DFT (r2SCAN) run on MgHf2N3 in Immm, #71 finished: V/N = 11.2 Å³/atom
hybrid DFT (HSE06) run on Cu5Ge in R32, #155, under uniaxial strain of +0.75% in the [11-20] direction finished: V/N = 12.4 Å³/atom
DFT-PBEsol run on Hf3B4 in Immm, #71 finished: V/N = 11.4 Å³/atom
DFT (r2SCAN) run on Au2Al3Si in Pn-3m, #224 finished: V/N = 17.8 Å³/atom
DFT (r2SCAN) run on La4Ru3 in C2/m, #12 finished: V/N = 24.7 Å³/atom
r2SCAN+D3(BJ)+SOC run on HfV2CN2 in I4mm, #107 finished: V/N = 9.9 Å³/atom
DFT-PBEsol run on TmZnSn in P63/mmc, #194 finished: V/N = 21.8 Å³/atom
DFT (r2SCAN) run on Na2ZnCl4 in Cmmm, #65 finished: V/N = 23.6 Å³/atom
DFT (r2SCAN) run on Mo3N2 in R-3c, #167 finished: V/N = 11.3 Å³/atom
SevenNet-0 (machine-learned potential) run on SrCaO4 in P2/c, #13 finished: V/N = 14.2 Å³/atom
optB88-vdW run on La2Zn2Al4SiGe in Amm2 finished: V/N = 19.9 Å³/atom
PBEsol+D3 run on Li2MgSnSe2Te2 in C2, #5 finished: V/N = 27.6 Å³/atom